Th2AlH4 (space group I4/mcm) by HSE06+SOC -> intrinsic S at T = 300 K (DOS scattering model) 1 uV/K, intrinsic S at T = 600 K (DOS scattering model) 2 uV/K, intrinsic S at T = 900 K (DOS scattering model) 5 uV/K
β-CsPbBr3 by HSE06+SOC -> intrinsic S at T = 900 K (DOS scattering model) 21 uV/K
Sr3AlSb3 (space group Cmce) by HSE06+SOC -> intrinsic S at T = 600 K (DOS scattering model) -326 uV/K, intrinsic S at T = 900 K (DOS scattering model) -194 uV/K
Cu2Ga2Te3S (space group C2) by r2SCAN+SOC (remark: The undoped crystal's own electrons and holes change the coefficient by 10 μV/K or more up to 10¹⁸ per cm³ at 900 K, and the second set's often at heavier doping and lower temperature too. Those values hang on the gap, and on giving electrons and holes the same relaxation time. r2SCAN usually makes a gap too narrow. HSE06 gives these bands a gap of 1.36 eV) -> intrinsic S at T = 600 K (DOS scattering model) -600 uV/K, intrinsic S at T = 900 K (DOS scattering model) -394 uV/K
Zn2TeS (space group P-4m2) by HSE06+SOC -> intrinsic S at T = 900 K (DOS scattering model) -860 uV/K
ErP (space group Fm-3m) by r2SCAN+SOC (remark: The undoped crystal's own electrons and holes change the coefficient by 10 μV/K or more up to 10²⁰ per cm³ at 300 K, up to 10²¹ at 600 K and up to 10²¹ at 900 K, and the second set's often at heavier doping and lower temperature too. Those values, of which some even have their sign reversed, hang on the overlap, and on giving electrons and holes the same relaxation time. r2SCAN can close a real gap. In the DFT code and without spin-orbit coupling, HSE06 gives these bands no gap) -> intrinsic S at T = 300 K (DOS scattering model) -5 uV/K, intrinsic S at T = 600 K (DOS scattering model) -10 uV/K, intrinsic S at T = 900 K (DOS scattering model) -15 uV/K
Ca3Rh(CN)3 (space group P63/m) by r2SCAN+SOC (remark: The undoped crystal's own electrons and holes change the coefficient by 10 μV/K or more up to 10¹⁸ per cm³ at 600 K and up to 10¹⁹ at 900 K, and the second set's often at heavier doping and lower temperature too. Those values, of which some even have their sign reversed, hang on the gap, and on giving electrons and holes the same relaxation time. r2SCAN usually makes a gap too narrow. HSE06 gives these bands a gap of 1.29 eV) -> intrinsic S at T = 600 K (DOS scattering model) -691 uV/K, intrinsic S at T = 900 K (DOS scattering model) -467 uV/K
chalcopyrite CdSnAs2 by HSE06+SOC -> intrinsic S at T = 300 K (DOS scattering model) -405 uV/K, intrinsic S at T = 600 K (DOS scattering model) -184 uV/K, intrinsic S at T = 900 K (DOS scattering model) -120 uV/K
zinc-blende CdO by HSE06+SOC -> intrinsic S at T = 600 K (DOS scattering model) -772 uV/K, intrinsic S at T = 900 K (DOS scattering model) -498 uV/K
BaLa2TiN4 (space group Cmcm) by r2SCAN+SOC (remark: The undoped crystal's own electrons and holes change the coefficient by 10 μV/K or more up to 10¹⁸ per cm³ at 900 K, and the second set's often at heavier doping and lower temperature too. Those values hang on the gap, and on giving electrons and holes the same relaxation time. r2SCAN usually makes a gap too narrow. HSE06 gives these bands a gap of 1.95 eV) -> intrinsic S at T = 900 K (DOS scattering model) -743 uV/K
stannite-type Cu2CdGeTe4 by r2SCAN+SOC (remark: The undoped crystal's own electrons and holes change the coefficient by 10 μV/K or more up to 10¹⁹ per cm³ at 300 K, up to 10²⁰ at 600 K and up to 10²⁰ at 900 K, and the second set's often at heavier doping and lower temperature too. Those values, of which some even have their sign reversed, hang on the gap, and on giving electrons and holes the same relaxation time. r2SCAN usually makes a gap too narrow. HSE06 gives these bands a gap of 0.48 eV) -> intrinsic S at T = 300 K (DOS scattering model) -89 uV/K, intrinsic S at T = 600 K (DOS scattering model) -73 uV/K, intrinsic S at T = 900 K (DOS scattering model) -57 uV/K
CdSnGeAsP (space group P1) by r2SCAN+SOC (remark: The undoped crystal's own electrons and holes change the coefficient by 10 μV/K or more up to 10²⁰ per cm³ at 300 K, up to 10²⁰ at 600 K and up to 10²⁰ at 900 K, and the second set's often at heavier doping and lower temperature too. Those values, of which some even have their sign reversed, hang on the overlap, and on giving electrons and holes the same relaxation time. r2SCAN can close a real gap. HSE06 gives these bands a gap of 0.04 eV) -> intrinsic S at T = 300 K (DOS scattering model) -16 uV/K, intrinsic S at T = 600 K (DOS scattering model) -13 uV/K, intrinsic S at T = 900 K (DOS scattering model) -10 uV/K
Bi4GeTe7 (space group P-3m1) by r2SCAN+SOC (remark: The undoped crystal's own electrons and holes change the coefficient by 10 μV/K or more up to 10¹⁹ per cm³ at 300 K, up to 10²⁰ at 600 K and up to 10²⁰ at 900 K, and the second set's often at heavier doping and lower temperature too. Those values hang on the gap, and on giving electrons and holes the same relaxation time. r2SCAN can close a real gap. HSE06 gives these bands a gap of 0.01 eV) -> intrinsic S at T = 600 K (DOS scattering model) -35 uV/K, intrinsic S at T = 900 K (DOS scattering model) -46 uV/K
AgBSe2 (space group C2/c) by HSE06+SOC -> intrinsic S at T = 900 K (DOS scattering model) 357 uV/K
SbAsTeSe2 (space group R3m) by r2SCAN+SOC (remark: The undoped crystal's own electrons and holes change the coefficient by 10 μV/K or more up to 10¹⁹ per cm³ at 600 K and up to 10²⁰ at 900 K, and the second set's often at heavier doping and lower temperature too. Those values hang on the gap, and on giving electrons and holes the same relaxation time. r2SCAN usually makes a gap too narrow. HSE06 gives these bands a gap of 0.32 eV) -> intrinsic S at T = 300 K (DOS scattering model) -205 uV/K, intrinsic S at T = 600 K (DOS scattering model) -138 uV/K, intrinsic S at T = 900 K (DOS scattering model) -99 uV/K
AsTeSe2 (space group P1) by r2SCAN+SOC (remark: The undoped crystal's own electrons and holes change the coefficient by 10 μV/K or more up to 10¹⁸ per cm³ at 900 K, and the second set's often at heavier doping and lower temperature too. Those values hang on the gap, and on giving electrons and holes the same relaxation time. r2SCAN usually makes a gap too narrow. HSE06 gives these bands a gap of 1.35 eV) -> intrinsic S at T = 600 K (DOS scattering model) -72 uV/K, intrinsic S at T = 900 K (DOS scattering model) -82 uV/K